First-principles data

Formula	Space group	Case	Functional	Remark	Result
Fe2Pd6Au	#12	-	r2SCAN meta-GGA	-	states at the Fermi level 0.63 per eV per atom
CB4Cl6O	#160	P = 4 GPa	HSE06+BSE	doubtful: the result may have an error that comes from the set-up or the analysis	energy of the lowest bright exciton 3.677 eV
Cd2Hg2ZnS5	#160	(0001) in-plane biaxial strain of +1.5%, no out-of-plane cell relaxation	PET-OMAD-S (machine-learned potential)	without LO-TO splitting	highest zone-center phonon 308 cm⁻¹
SiSSe	#24	-	HSE06 hybrid DFT	-	theoretical band gap 3.6 eV
Ca2MgAgN	#123	-	r2SCAN meta-GGA	-	absorption of a small sphere in water (400 to 700 nm) 21 μm²/μm³; absorption of a small sphere in water (700 to 1350 nm) 23 μm²/μm³
CrB-type YCo	#63	-	r2SCAN meta-GGA	-	bulk modulus 70 GPa
Mn5ZnGa4	P4/mmm	-	r2SCAN meta-GGA	-	elastic constant (C11) 162 GPa; elastic constant (C12) 39.7 GPa; elastic constant (C13) 74.4 GPa; elastic constant (C33) 125 GPa; elastic constant (C44) 81.8 GPa; elastic constant (C66) 65.2 GPa
moganite (SiO2)	-	P_Si center, Wyckoff position 8f (0.17, 0.25, 0.15), at the chemical potential limit most favorable to the defect	r2SCAN with HSE06 band edges	-	formation energy with Fermi level in mid gap 0.21 eV
TaW2MoSe8	#187	-	r2SCAN+rVV10	-	density of states within about 0.4 eV of the Fermi level 0.205 states/eV per atom
Mn3Ni24Ge5	#166	-	r2SCAN meta-GGA	-	density 9.06 g/cm³; energy above competing phases 11 meV/atom; cohesive energy 4.62 eV/atom; states at Fermi level 0.56 per eV per atom
Co4Pd4SnGe3	#38	double counting: fixed, bands: pbesol, kelvin: 600	PBEsol+DMFT at 600 K with a fixed double counting	-	magnetic ions' share of the states at the poorer edge of the gap by DMFT, taken as 0 if there is no gap or a wide band sets it 0.00 %
YAlCO	#186	-	r2SCAN meta-GGA	-	density 4.464 g/cm³; mean distance to the nearest neighbour 1.998 Å; lattice constant a 3.439 Å; lattice constant c 10.45 Å; mean distance from the Y site to its 6 nearest neighbours 2.405 Å
(110)-oriented A15 Mo3Ir surface	-	-	GGA-PBEsol	-	surface energy 3.2 J/m²
Ca2Ag5AuGa4	#71	-	HSE06 hybrid DFT	-	theoretical band gap 0.0 eV
Co2Ni5Pt2	#12	-	r2SCAN meta-GGA	-	volume 12 Å³ per atom
BiGaO3/BiAl0.5Lu0.5O3 heterojunction, pseudomorphic on BiGaO3(001)	-	-	a dielectric-dependent hybrid with spin–orbit coupling	-	hole barrier from the first layer into the second -0.059 eV; theoretical first layer's gap 3.294 eV; theoretical second layer's gap 3.406 eV